Computed values

According to r2SCAN+rVV10, a neutral S-on-Sn antisite in CdSnS2 (P4/mmm) (32-atom host supercell) has an average nearest-neighbor outward relaxation at the defect site of 0.107 Å and a maximum host-atom displacement Δr_max of 0.126 Å.

According to hybrid DFT (HSE06), Au2CuIn4 (R-3m) has a frequency of the lowest Γ-point optical mode (negative values denote imaginary frequencies) of 44.92 cm^-1.

According to DFT-PBEsol, ZrCo5Al2 (R-3m) (remark: doubtful) has a computed VBM–CBM gap of 0.00 eV.

According to r2SCAN+U, UNpCl6 (R-3) has a NN Np–Cl separation of 2.76 Å and a NN U–Cl separation of 2.78 Å.

At the r2SCAN+rVV10 with HSE06 band edges level, Ir(111) on a Hf-terminated SrHfO3(101) substrate shows a Schottky barrier Φn of 3.14 eV.

According to DFT (r2SCAN), Ca2NbN3 (Cmce) has a distance to the convex hull of 108 meV/atom, a cohesive energy of the solid of 5.47 eV/atom and a ρ_calc of 3.84 g/cm3.

At the DFT (r2SCAN) level, B1 LuS shows a K0 of 111 GPa.

At the r2SCAN+rVV10 level, La6Si2Te3S (C2/m) shows a Re(ε) at 633 nm of 5.2 and an ε2 at 633 nm of 6.3.